Calculated properties

According to r2SCAN+rVV10, Sr2ZnBiN (P21/m) has an isochoric heat capacity (50 K) of 49.0 J/(mol K), an isochoric heat capacity (100 K) of 85.0 J/(mol K), an isochoric heat capacity (200 K) of 108.0 J/(mol K), an isochoric heat capacity (298 K) of 115.5 J/(mol K), an isochoric heat capacity (600 K) of 122.0 J/(mol K) and an isochoric heat capacity (1000 K) of 123.5 J/(mol K). At the r2SCAN meta-GGA level, tetragonal La2NHTe (I-4m2) shows an isochoric heat capacity (50 K) of 38.0 J/(mol K), an isochoric heat capacity (100 K) of 64.5 J/(mol K), an isochoric heat capacity (200 K) of 86.0 J/(mol K), an isochoric heat capacity (298 K) of 97.5 J/(mol K), an isochoric heat capacity (600 K) of 114.0 J/(mol K) and an isochoric heat capacity (1000 K) of 120.5 J/(mol K). At the r2SCAN meta-GGA level, monoclinic ZrTlF5 (P2_1/c) shows an isochoric heat capacity (50 K) of 44.8 J/(mol K), an isochoric heat capacity (100 K) of 83.3 J/(mol K), an isochoric heat capacity (200 K) of 130.2 J/(mol K), an isochoric heat capacity (298 K) of 150.5 J/(mol K), an isochoric heat capacity (600 K) of 168.0 J/(mol K) and an isochoric heat capacity (1000 K) of 172.2 J/(mol K). According to r2SCAN+rVV10, tetragonal Zn2CdMgTe4 (I-42m) has an isochoric heat capacity (50 K) of 87.2 J/(mol K), an isochoric heat capacity (100 K) of 147.2 J/(mol K), an isochoric heat capacity (200 K) of 182.4 J/(mol K), an isochoric heat capacity (298 K) of 191.2 J/(mol K), an isochoric heat capacity (600 K) of 197.6 J/(mol K) and an isochoric heat capacity (1000 K) of 199.2 J/(mol K). According to r2SCAN meta-GGA, CaTaO2N (Pmc21) has an isochoric heat capacity (50 K) of 14.5 J/(mol K), an isochoric heat capacity (100 K) of 42.5 J/(mol K), an isochoric heat capacity (200 K) of 79.5 J/(mol K), an isochoric heat capacity (298 K) of 97.5 J/(mol K), an isochoric heat capacity (600 K) of 116.0 J/(mol K) and an isochoric heat capacity (1000 K) of 121.5 J/(mol K). At the r2SCAN meta-GGA level, orthorhombic ReBaH9 (Cmcm) shows an isochoric heat capacity (50 K) of 35 J/(mol K), an isochoric heat capacity (100 K) of 56 J/(mol K), an isochoric heat capacity (200 K) of 84 J/(mol K), an isochoric heat capacity (298 K) of 111 J/(mol K), an isochoric heat capacity (600 K) of 177 J/(mol K) and an isochoric heat capacity (1000 K) of 223 J/(mol K). According to r2SCAN+U, trigonal RhFeBaO6 (P312) has an isochoric heat capacity (50 K) of 32.4 J/(mol K), an isochoric heat capacity (100 K) of 72.0 J/(mol K), an isochoric heat capacity (200 K) of 135.0 J/(mol K), an isochoric heat capacity (298 K) of 171.9 J/(mol K), an isochoric heat capacity (600 K) of 207.9 J/(mol K) and an isochoric heat capacity (1000 K) of 218.7 J/(mol K). According to r2SCAN meta-GGA, SrCa2CuF8 (P-1) has an isochoric heat capacity (50 K) of 49 J/(mol K), an isochoric heat capacity (100 K) of 132 J/(mol K), an isochoric heat capacity (200 K) of 227 J/(mol K), an isochoric heat capacity (298 K) of 262 J/(mol K), an isochoric heat capacity (600 K) of 289 J/(mol K) and an isochoric heat capacity (1000 K) of 295 J/(mol K).